tetragonal CsZn4SbAs2 [P4/mmm] by r2SCAN -> total magnetic moment per atom 0.00 μ_B/atom
ferroelectric RbH2PO4 [Fdd2] by r2SCAN -> total magnetic moment per atom 0.00 μ_B/atom
orthorhombic CuSi2P3 [Cmc21] by r2SCAN -> total magnetic moment per atom 0.00 μ_B/atom
monoclinic TaO2I [Cm] by r²SCAN+rVV10 -> total magnetic moment per atom 0.00 μ_B/atom
rhombohedral CaY2Te2S2 [R-3m] by PBE -> total magnetic moment per atom 0.00 μ_B/atom
orthorhombic KIn2F7 [Cmmm] by PBEsol -> total magnetic moment per atom 0.00 μ_B/atom
hexagonal LiVB4 [P6/mmm] by r2SCAN -> total magnetic moment per atom 0.00 μ_B/atom
PrTaO4 [C2/c] by PBE (remark: 4f moments left out) -> total magnetic moment per atom 0.00 μ_B/atom
monoclinic ZrTiNb2S8 [C2/m] by r2SCAN -> total magnetic moment per atom 0.00 μ_B/atom
monoclinic TlAg3Se2 [C2/m] by r²SCAN+rVV10 -> total magnetic moment per atom 0.00 μ_B/atom
tetragonal AgIn5Te8 [P-42m] by r²SCAN+rVV10 -> total magnetic moment per atom 0.00 μ_B/atom
monoclinic CsTi2Cl7 [P2/c] by PBE -> total magnetic moment per atom 0.00 μ_B/atom
Ba2HfSnO6 [P-3m1] by HSE06 -> total magnetic moment per atom 0.00 μ_B/atom
tetragonal BeCN2 [I-4m2] by rev-vdW-DF2 -> total magnetic moment per atom 0.00 μ_B/atom
TcPtB [R-3m] by r2SCAN -> total magnetic moment per atom 0.00 μ_B/atom
NiGeTe [P21/c] by r2SCAN -> total magnetic moment per atom 0.00 μ_B/atom
Fe3C [P6322] by r2SCAN -> total magnetic moment per atom 1.75 μ_B/atom; vs experimental value: Fe3C (cementite, Pnma): saturation moment per atom = 1.2 μB (291 K, average per Fe atom at 18 C)
hexagonal CeRh6Si4 [P-6m2] by r2SCAN (remark: the magnetic order is undecided) -> total magnetic moment per atom 0.00 μ_B/atom
orthorhombic Ti3Pt3Al2 [Cmcm] by r2SCAN -> total magnetic moment per atom 0.21 μ_B/atom
cubic MgPd3O4 [P-43n] by r2SCAN -> total magnetic moment per atom 0.00 μ_B/atom
tetragonal Li9Cu2O2F7 [I4/mmm] by r²SCAN+rVV10 -> total magnetic moment per atom 0.00 μ_B/atom
rhombohedral ZrNb3O6 [R-3] by r2SCAN -> total magnetic moment per atom 0.00 μ_B/atom
trigonal Ba5Cr5O14 [P-3m1] by r²SCAN+U (remark: the magnetic order is undecided) -> total magnetic moment per atom 0.00 μ_B/atom
monoclinic NaPdZr2F11 [C2/m] by r2SCAN -> total magnetic moment per atom 0.00 μ_B/atom
monoclinic Cs2SnGeBr6 [Cm] by r²SCAN+rVV10 -> total magnetic moment per atom 0.00 μ_B/atom
CaCu [Cmcm] by r2SCAN -> total magnetic moment per atom 0.00 μ_B/atom
cubic double perovskite Ba2YBiO6 by r²SCAN+rVV10 -> total magnetic moment per atom 0.00 μ_B/atom
CaGa2 [P63/mmc] by r2SCAN -> total magnetic moment per atom 0.00 μ_B/atom
MgAlAsTe [P3m1] by r²SCAN+rVV10 -> total magnetic moment per atom 0.00 μ_B/atom
hexagonal LiI3 [P-62m] by r²SCAN+D4 -> total magnetic moment per atom 0.00 μ_B/atom
(100) monoclinic PtNi5 surface [C2/m], 12.2 Å thick by PBEsol -> total magnetic moment per atom 0.64 μ_B/atom
tetragonal LaAuGe [I41md] by r2SCAN -> total magnetic moment per atom 0.00 μ_B/atom